Computed values

(BixAs1−x)2Te3 (x = 0.9) [No. 166], random-alloy phase
functional: DFT-HSE06
calculated band-gap energy: 0.84 eV

Ca2Li3PN4 [No. 12]
functional: DFT-r2SCAN
calculated band-gap energy: 2.47 eV

C12H14I2N2 [No. 14]
functional: DFT-HSE06
calculated band-gap energy: 1.94 eV

K3Ce2PrS6 [C2/m]
functional: r2SCAN+rVV10
remark: 4f levels left out
calculated band-gap energy: 0.73 eV

double perovskite OsYSr2O6
functional: DFT-r2SCAN
calculated band-gap energy: 0.97 eV

MgCdZn2Te4 [Cm]
functional: DFT-HSE06
calculated band-gap energy: 2.13 eV

mullite-type Al4Bi2O9
functional: DFT-HSE06
calculated band-gap energy: 4.04 eV

AgNCO [No. 6]
functional: sX-LDA
calculated band-gap energy: 3.24 eV

Sn3Ga2Ba [No. 191]
functional: DFT-r2SCAN
calculated band-gap energy: 0.00 eV

PbPtSeTe [No. 38]
functional: HISS
calculated band-gap energy: 0.00 eV

InMgAgSe3 [No. 8]
functional: GW (G0W0 from r2SCAN)
calculated band-gap energy: 1.27 eV

Zn2AgAu2La [No. 164], lattice fixed to that of SrAu2AgZn2
functional: HSEsol
calculated band-gap energy: 0.00 eV

A15 PtNb3 [No. 223]
functional: optB88-vdW
calculated band-gap energy: 0.00 eV
experiment: band gap = 0 eV (A15, a metal, no gap)

Rh3Y5 [No. 130]
functional: DFT-r2SCAN
calculated band-gap energy: 0.00 eV

ordered Mg0.75Zn0.25O [No. 187], +1.5% biaxial strain parallel to (0001), zero out-of-plane strain
functional: DSH
calculated band-gap energy: 5.61 eV

Li2AgNbSi4O12 [P21]
functional: DFT-HSE06
calculated band-gap energy: 5.33 eV